Computed values

Compound & Symmetry & Method & ρλ product along the least favorable axis [×10⁻¹⁶ Ω m²] \\
\hline
CaLa4Te5 & I4/m & r²SCAN+rVV10 & 22.9 \\